First-principles data

Ca2FeGaO5 (Pnma); r2SCAN+U (remark: without LO-TO splitting); highest-frequency Γ mode without LO–TO splitting 746 cm^-1
CuMg2V2O8 (P21/c), at 300 K; DFT (r2SCAN); κ_ph 6.9 W/m·K; isotope-pure lattice thermal conductivity (LTC) 6.9 W/m·K; lattice thermal conductivity at a grain size of 100 nm 4.4 W/m·K; phonon thermal diffusivity 2.5 mm²/s; C_V per unit volume 2.73 MJ/(m³ K); heat-capacity-weighted mean anharmonic linewidth relative to frequency (%) 1.6
Cd(SH)I (P63mc); r2SCAN+rVV10; cell volume per atom 24.1 Å³/atom
CoAg2Cu (P4/mmm); r2SCAN+SOC; net magnetic moment μ 0.49 μB/atom
DyBi2O4I (P4/mmm), Te substitutional on I (Te_I); r2SCAN with HSE06 band edges; number of unpaired electrons in the +1 charge state 0.00; number of unpaired electrons in the 0 charge state 1; number of unpaired electrons in the -1 charge state 0.00
Na3CuTa4O12(001) surface (P-4m2); DFT (r2SCAN); E_surf 1.25 J m⁻²
Ag2SnTeSe2 (Cmc21); HSE06 + spin-orbit coupling; n_i at 600 K 2.5e+16 cm⁻³; n_i at 900 K 4.1e+17 cm⁻³
Si0.58Sr0.31Y0.11O1.64 glass; a learned potential; density (d) 3.367 g cm⁻³; number density 67.312 atoms/nm³; average cation coordination number 5.180
BaPd2BiAs (P21/m); DFT (r2SCAN); bare conduction-electron plasma energy E_p 4.00 eV; minimum unscreened ħω_p over polarizations 1.59 eV; lowest-energy plasmon 10.88 eV; plasmonic quality factor −ε_1/ε_2 at 633 nm 0.52; solar energy absorption of an opaque layer 43 %; daylight transmittance of a 10 nm film 50 %
Zr6CrSn2 (P-62m), 119Sn Mössbauer spectrum; DFT (r2SCAN); isomer shift at Sn nuclei (CaSnO3 or SnO2 standard) 1.71 mm/s; Sn Mössbauer ΔE_Q -0.96 mm/s; Sn-site V_zz 11.6 ×10²¹ V/m²; η_Q(Sn) 0.03
NaBi3O4I2 (Amm2); hybrid DFT (HSE06); cell volume per atom 21.5 Å³/atom
Ta2WCu (Fm-3m); DFT (r2SCAN); cell volume per atom 16.1 Å³/atom
BaPd(PO4)2 (C2/m); DFT (r2SCAN); Ba-site V_zz -15.4 ×10²¹ V/m²; η_Q(Ba) 0.23; modulus of the barium nuclear quadrupole coupling e²Qq/h 88.0 MHz; highest ν_NQR(Ba) 44.4 MHz; P-site V_zz -2.55 ×10²¹ V/m²; η_Q(P) 0.19
RhVSe4 (Pmn21); r2SCAN+rVV10; computed energy gap 0.00 eV
Y4Ir2Au (R-3m); DFT (r2SCAN); minimum yttrium–iridium bond distance d_min 2.89 Å; minimum yttrium–gold bond distance d_min 3.02 Å
C16H16N2O2Pd (P21/c); r2SCAN+rVV10; mean atoms-in-molecules (AIM) charge on N -1.26 e; mean atoms-in-molecules (AIM) charge on H 0.06 e; mean atoms-in-molecules (AIM) charge on Pd 0.89 e; mean atoms-in-molecules (AIM) charge on C 0.19 e; mean atoms-in-molecules (AIM) charge on O -1.15 e